Computed values

With r²SCAN, we obtain for Cr$_{3}$As (Pm-3n) a shortest Cr–Cr bond length of 2.36 angstrom and a nearest-neighbour Cr–As distance of 2.64 angstrom.
Calculations on KZn₄P₃ (R3̄m, #166) with r²SCAN yield a nearest-neighbour Zn–P distance of 2.35 angstrom and a nearest-neighbour K–P distance of 3.29 angstrom.
Calculations on Ba$_{2}$Ag$_{3}$GaGe$_{4}$ (P-4m2) with r²SCAN yield a nearest-neighbour Ag–Ge distance of 2.67 angstrom, a nearest-neighbour Ga–Ge distance of 2.70 angstrom and a nearest-neighbour Ba–Ge distance of 3.48 angstrom.
Calculations on Ni$_{2}$Zn$_{13}$ (P-1) with r²SCAN yield a shortest Zn–Zn bond length of 2.48 angstrom and a nearest-neighbour Ni–Zn distance of 2.52 angstrom.
With r2SCAN+U, we obtain for Zn$_{2}$Fe$_{3}$RhO$_{8}$ (R-3m) a nearest-neighbour Zn–O distance of 1.95 angstrom, a nearest-neighbour Fe–O distance of 2.03 angstrom and a nearest-neighbour Rh–O distance of 2.05 angstrom.
With r²SCAN, we obtain for V$_{12}$GaAl$_{3}$ (Pmmm) a shortest V–V bond length of 2.38 angstrom, a nearest-neighbour V–Al distance of 2.67 angstrom and a nearest-neighbour V–Ga distance of 2.68 angstrom.
With r²SCAN, we obtain for In$_{7}$RhGeO$_{8}$ (F-43m) a nearest-neighbour Ge–O distance of 1.78 angstrom, a nearest-neighbour In–O distance of 2.12 angstrom and a nearest-neighbour In–Rh distance of 2.53 angstrom.
With r²SCAN, we obtain for Y$_{3}$Ru$_{4}$Ge$_{13}$ (Pm-3n) a nearest-neighbour Ru–Ge distance of 2.47 angstrom, a shortest Ge–Ge bond length of 2.63 angstrom and a nearest-neighbour Y–Ru distance of 3.18 angstrom.
Calculations on Chevrel phase CaMo$_{6}$S$_{8}$ with r²SCAN yield a nearest-neighbour Mo–S distance of 2.40 angstrom and a nearest-neighbour Ca–S distance of 2.72 angstrom.
Calculations on NaFeO3 (R-3) with r2SCAN+U yield a nearest-neighbour Fe–O distance of 1.85 angstrom and a nearest-neighbour Na–O distance of 2.25 angstrom.
Calculations on (NH$_{4}$)$_{4}$(UO$_{2}$)$_{2}$(C$_{2}$O$_{4}$)$_{3}$(SCN)$_{2}$·2H$_{2}$O (P-1) with r2SCAN+rVV10 yield a nearest-neighbour O–H distance of 0.97 angstrom, a nearest-neighbour N–H distance of 1.02 angstrom, a nearest-neighbour C–N distance of 1.18 angstrom, a nearest-neighbour C–O distance of 1.23 angstrom, a nearest-neighbour C–S distance of 1.60 angstrom and a nearest-neighbour U–O distance of 1.78 angstrom.
With r²SCAN, we obtain for ZnGa$_{6}$Sn (P4/mmm) a shortest Ga–Ga bond length of 2.86 angstrom, a nearest-neighbour Zn–Ga distance of 2.86 angstrom and a nearest-neighbour Ga–Sn distance of 2.96 angstrom.